the lithium americium phosphide Li3AmP2 [P-3m1] was studied in r2SCAN, where its interband ε2 at 3 eV equals 6.5 and its interband ε2 at 5 eV equals 7.9.
Within r2SCAN, ZrCo3Si2 [P6/mmm] is found to have an interband ε2 at 3 eV of 11 and an interband ε2 at 5 eV of 7.4.